1. CaAlO(BO3) in Ccc2, Al on B's site, in the growth that favours it most: r²SCAN with HSE06 band edges defect formation energy of the +2 charge state for E_F at the valence band edge 0.56 eV, defect formation energy of the 0 charge state for E_F at the valence band edge 1.61 eV, defect formation energy of the -1 charge state for E_F at the valence band edge 7.90 eV, defect formation energy of the -2 charge state for E_F at the valence band edge 14.58 eV
2. orthorhombic BaYAgSe3 in Cmcm, no. 63, Y-site vacancy, in the growth limit that most favours this defect: r²SCAN+rVV10 with HSE06 band edges defect formation energy of the +1 charge state for E_F at the valence band edge 2.17 eV, defect formation energy of the -2 charge state for E_F at the valence band edge 3.14 eV, defect formation energy of the -3 charge state for E_F at the valence band edge 4.12 eV
3. monoclinic hafnium oxide in P2_1/c, no. 14, Al in an interstitial position, in the growth limit that most favours this defect: r²SCAN with HSE06 band edges (remark: further charges may be stable) defect formation energy of the +3 charge state for E_F at the valence band edge -8.44 eV, defect formation energy of the +2 charge state for E_F at the valence band edge -3.92 eV, defect formation energy of the +1 charge state for E_F at the valence band edge 0.27 eV
4. tetragonal Zn2SnSiAs4 in I-4, no. 82, Zn-on-Sn antisite, in the growth limit that most favours this defect: r²SCAN with HSE06 band edges (remark: further charges may be stable) defect formation energy of the 0 charge state for E_F at the valence band edge 1.43 eV, defect formation energy of the -1 charge state for E_F at the valence band edge 1.46 eV, defect formation energy of the -2 charge state for E_F at the valence band edge 1.55 eV
5. triclinic In4Sn3O12 in P1, no. 1, interstitial In, in the growth limit that most favours this defect: r²SCAN with HSE06 band edges (remark: further charges may be stable) defect formation energy of the +3 charge state for E_F at the valence band edge -4.57 eV, defect formation energy of the +2 charge state for E_F at the valence band edge -1.91 eV, defect formation energy of the 0 charge state for E_F at the valence band edge 3.54 eV
6. chalcostibite copper antimony disulfide, Sb-site vacancy, in the growth limit that most favours this defect: r²SCAN+rVV10 with HSE06 band edges (remark: further charges may be stable) defect formation energy of the +1 charge state for E_F at the valence band edge 2.01 eV, defect formation energy of the -1 charge state for E_F at the valence band edge 2.78 eV, defect formation energy of the -3 charge state for E_F at the valence band edge 3.69 eV
7. orthorhombic BaIn2Se4 in Fddd, no. 70, Tm substitutional on In, Wyckoff position 32h (0.09, 0.3, 0.25), at the chemical potential limit most favourable to the defect: r²SCAN+rVV10 with HSE06 band edges defect formation energy of the 0 charge state for E_F at the valence band edge 0.94 eV, defect formation energy of the -1 charge state for E_F at the valence band edge 3.95 eV, defect formation energy of the -2 charge state for E_F at the valence band edge 6.11 eV
8. trigonal Sr3Ga3SbSi2O14 in P321, no. 150, Ge substitutional on Sb, in the growth limit that most favours this defect: r²SCAN with HSE06 band edges (remark: further charges may be stable) defect formation energy of the -1 charge state for E_F at the valence band edge 2.88 eV
9. TlHCO2 in Pnna, O vacancy, in equilibrium with the phases into which the crystal would decompose: r²SCAN with HSE06 band edges defect formation energy of the +2 charge state for E_F at the valence band edge -1.16 eV, defect formation energy of the +1 charge state for E_F at the valence band edge 0.88 eV, defect formation energy of the 0 charge state for E_F at the valence band edge 2.68 eV, defect formation energy of the -1 charge state for E_F at the valence band edge 6.10 eV, defect formation energy of the -2 charge state for E_F at the valence band edge 9.98 eV
10. scheelite strontium tungstate, H in an interstitial position, in the growth limit that most favours this defect: r²SCAN with HSE06 band edges defect formation energy of the +1 charge state for E_F at the valence band edge -1.84 eV, defect formation energy of the 0 charge state for E_F at the valence band edge 2.47 eV, defect formation energy of the -1 charge state for E_F at the valence band edge 6.57 eV
11. trigonal Cu2GaAlO4 in P-3m1, no. 164, Si substitutional on Al, in the growth limit that most favours this defect: r²SCAN with HSE06 band edges defect formation energy of the 0 charge state for E_F at the valence band edge 3.31 eV
12. monoclinic Cu2Ga2SeS3 in C2, no. 5, Cu-site vacancy, in the growth limit that most favours this defect: r²SCAN with HSE06 band edges defect formation energy of the 0 charge state for E_F at the valence band edge 0.68 eV, defect formation energy of the -1 charge state for E_F at the valence band edge 0.75 eV
13. triclinic Ge4Se3S in P-1, no. 2, Ta substitutional on Ge, 2i site at (0.24, 0.62, 0.62), under the growth conditions most favorable for the defect: r²SCAN+rVV10 with HSE06 band edges defect formation energy of the +3 charge state for E_F at the valence band edge 2.12 eV, defect formation energy of the +2 charge state for E_F at the valence band edge 2.12 eV, defect formation energy of the +1 charge state for E_F at the valence band edge 2.49 eV, defect formation energy of the 0 charge state for E_F at the valence band edge 3.15 eV, defect formation energy of the -1 charge state for E_F at the valence band edge 4.12 eV, defect formation energy of the -2 charge state for E_F at the valence band edge 5.36 eV
14. orthorhombic CaTi2O5 in Pbam, no. 55, Ni substitutional on Ti, Wyckoff position 4h (0.12, 0.64, 0.5), at the chemical potential limit most favourable to the defect: r²SCAN with HSE06 band edges (remark: further charges may be stable) defect formation energy of the -3 charge state for E_F at the valence band edge 10.38 eV
15. tetragonal Ag2GaBO4 in I-4, no. 82, Ho substitutional on Ag, 2a site at x = 0, y = 0, z = 0, in equilibrium with the competing phases the host would decompose into: r²SCAN with HSE06 band edges (remark: further charges may be stable) defect formation energy of the +1 charge state for E_F at the valence band edge 1.57 eV, defect formation energy of the 0 charge state for E_F at the valence band edge 3.60 eV
16. K5Y2Si4O13F in P21/m, Zr on Y's site, site 2e at 0.83 0.25 0.61, in the growth that favours it most: r²SCAN with HSE06 band edges (remark: further charges may be stable) defect formation energy of the +1 charge state for E_F at the valence band edge -3.48 eV
17. orthorhombic Ba4MgSi2N6 in Fddd, no. 70, N-site vacancy, Wyckoff position 32h (0.09, 0.37, 0.44), at the chemical potential limit most favourable to the defect: r²SCAN with HSE06 band edges (remark: further charges may be stable) defect formation energy of the +3 charge state for E_F at the valence band edge -1.94 eV, defect formation energy of the +2 charge state for E_F at the valence band edge -1.58 eV, defect formation energy of the +1 charge state for E_F at the valence band edge -0.65 eV
18. indium antimonide-I, Co substitutional on In, in the growth limit that most favours this defect: r²SCAN+rVV10 with HSE06 band edges (remark: further charges may be stable) defect formation energy of the -1 charge state for E_F at the valence band edge 1.57 eV, defect formation energy of the -2 charge state for E_F at the valence band edge 2.39 eV
19. cubic Li2Mg2P3O9N in P2_13, no. 198, Cl substitutional on O, 12b position, fractional coordinates 0.01, 0.89, 0.21, equilibrated with the material's decomposition products: r²SCAN with HSE06 band edges defect formation energy of the +1 charge state for E_F at the valence band edge -1.75 eV, defect formation energy of the 0 charge state for E_F at the valence band edge 2.81 eV, defect formation energy of the -1 charge state for E_F at the valence band edge 7.02 eV
20. hexagonal YInO3 (yttrium indium oxide) in P6_3cm, no. 185, Ho substitutional on Y, Wyck. 2a, frac. coords. 0 0 0, most defect-favoring growth limit: r²SCAN with HSE06 band edges (remark: further charges may be stable) defect formation energy of the 0 charge state for E_F at the valence band edge 0.12 eV
21. Ba2NH in R-3m, N vacancy, in the growth that favours it most: r²SCAN with HSE06 band edges (remark: further charges may be stable) defect formation energy of the +3 charge state for E_F at the valence band edge -2.96 eV, defect formation energy of the +2 charge state for E_F at the valence band edge -2.53 eV, defect formation energy of the +1 charge state for E_F at the valence band edge -1.08 eV
22. tetragonal VO(PO4) (vanadyl phosphate) in P4/n, no. 85, C substitutional on O, growth environment most conducive to this defect, lattice site 2c (0.25, 0.25, 0.75): r²SCAN+rVV10 with HSE06 band edges defect formation energy of the 0 charge state for E_F at the valence band edge 7.08 eV, defect formation energy of the -1 charge state for E_F at the valence band edge 9.52 eV
23. Ca4TiN4 in P-1, Ti vacancy, in the growth that favours it most: r²SCAN with HSE06 band edges defect formation energy of the +4 charge state for E_F at the valence band edge 0.43 eV, defect formation energy of the +3 charge state for E_F at the valence band edge 1.13 eV, defect formation energy of the +2 charge state for E_F at the valence band edge 1.94 eV, defect formation energy of the +1 charge state for E_F at the valence band edge 2.98 eV, defect formation energy of the -1 charge state for E_F at the valence band edge 6.29 eV, defect formation energy of the -2 charge state for E_F at the valence band edge 8.08 eV
24. BiScTe3 in R3m, interstitial Bi, in the growth that favours it most: r²SCAN+rVV10 with HSE06 band edges (remark: further charges may be stable) defect formation energy of the -1 charge state for E_F at the valence band edge 3.09 eV
25. monoclinic In3AlN4 in Cm, no. 8, Ho substitutional on In, 2a site at x = 0.24, y = 0, z = 0.91, in equilibrium with the competing phases the host would decompose into: r²SCAN with HSE06 band edges defect formation energy of the 0 charge state for E_F at the valence band edge 0.70 eV
26. AlVO4 in C2/m, F on O's site, site 4i at 0.14 0 0.01, in the growth that favours it most: r²SCAN with HSE06 band edges (remark: further charges may be stable) defect formation energy of the +1 charge state for E_F at the valence band edge -2.23 eV, defect formation energy of the 0 charge state for E_F at the valence band edge 0.24 eV, defect formation energy of the -1 charge state for E_F at the valence band edge 4.80 eV
27. monoclinic In2Te2Se in Cc, no. 9, interstitial Se, in the growth limit that most favours this defect: r²SCAN+rVV10 with HSE06 band edges defect formation energy of the 0 charge state for E_F at the valence band edge 1.29 eV, defect formation energy of the -1 charge state for E_F at the valence band edge 3.24 eV, defect formation energy of the -2 charge state for E_F at the valence band edge 4.67 eV
28. NaNdTiO4 in P4/nmm, Co on Ti's site, in the growth that favours it most: r²SCAN with HSE06 band edges (remark: further charges may be stable; The perfect crystal gains by a distortion that a defect or a carrier set off in another calculation, so it is probably unstable at 0 K, and these numbers are for the undistorted form) defect formation energy of the +2 charge state for E_F at the valence band edge -0.47 eV, defect formation energy of the 0 charge state for E_F at the valence band edge 0.98 eV, defect formation energy of the -1 charge state for E_F at the valence band edge 2.79 eV, defect formation energy of the -2 charge state for E_F at the valence band edge 6.44 eV
29. wurtsalt ZnZrN2 in P3m1, no. 156, Zn-site vacancy, host decomposition products as atomic reservoirs: r²SCAN with HSE06 band edges defect formation energy of the +4 charge state for E_F at the valence band edge -0.07 eV, defect formation energy of the -2 charge state for E_F at the valence band edge 4.94 eV
30. trigonal AgZnAlF6 in P-31c, no. 163, In substitutional on Zn, in the growth limit that most favours this defect: r²SCAN with HSE06 band edges (remark: further charges may be stable) defect formation energy of the 0 charge state for E_F at the valence band edge 2.58 eV, defect formation energy of the -1 charge state for E_F at the valence band edge 5.67 eV
31. Hg2CdZnS4 in I-42m, In on Cd's site, in the growth that favours it most: r²SCAN with HSE06 band edges defect formation energy of the +1 charge state for E_F at the valence band edge -1.07 eV, defect formation energy of the 0 charge state for E_F at the valence band edge 0.29 eV
32. Sr6SeS5 in C2/m, interstitial Sr, in the growth that favours it most: r²SCAN+rVV10 with HSE06 band edges (remark: further charges may be stable) defect formation energy of the +2 charge state for E_F at the valence band edge -1.35 eV, defect formation energy of the +1 charge state for E_F at the valence band edge 1.73 eV